Simulation summary

At the r²SCAN level, Au₃V in No. 129 shows a closest V–Au contact distance of 2.71 Å and a nearest-neighbour Au–Au distance of 2.84 Å.
At the r2SCAN+U level, ZnV₃O₁₃P₃ in No. 11 shows a closest P–O contact distance of 1.51 Å, a closest V–O contact distance of 1.85 Å and a closest Zn–O contact distance of 2.06 Å.
According to r2SCAN+rVV10, PtFr₂O₂ in No. 139 has a closest Pt–O contact distance of 1.84 Å and a closest Fr–O contact distance of 3.10 Å.
According to r²SCAN, Ag₆IrBa₁₂ in No. 148 has a closest Ba–Ir contact distance of 3.03 Å and a closest Ba–Ag contact distance of 3.27 Å.
At the r²SCAN level, GaAuPdMg in No. 216 shows a closest Mg–Au contact distance of 2.74 Å, a closest Mg–Pd contact distance of 2.74 Å and a closest Pd–Ga contact distance of 2.74 Å.
According to r²SCAN, Al₂Zn in No. 62 has a closest Zn–Al contact distance of 2.78 Å.
According to r²SCAN, AlAg₂La₆ in No. 71 has a nearest-neighbour Ag–Ag distance of 2.77 Å, a closest La–Ag contact distance of 3.11 Å and a closest La–Al contact distance of 3.31 Å.
According to r2SCAN+rVV10, CsYbBr3 in Pm-3m has a closest Yb–Br contact distance of 2.83 Å and a closest Cs–Br contact distance of 4.00 Å.
At the r²SCAN level, Ga₆TiSc in No. 123 shows a nearest-neighbour Ga–Ga distance of 2.79 Å, a closest Ti–Ga contact distance of 2.81 Å and a closest Sc–Ga contact distance of 2.84 Å.
According to r²SCAN, AcAlP₂O₈ in No. 12 has a closest P–O contact distance of 1.50 Å, a closest Al–O contact distance of 1.81 Å and a closest Ac–O contact distance of 2.60 Å.
According to r²SCAN, Fe₉Mn₃C₄ in No. 1 has a closest Fe–C contact distance of 1.98 Å and a closest Mn–C contact distance of 2.03 Å.
At the r²SCAN level, Ti₂BaF₁₁ in No. 46 shows a closest Ti–F contact distance of 1.83 Å, a nearest-neighbour F–F distance of 1.91 Å and a closest Ba–F contact distance of 2.64 Å.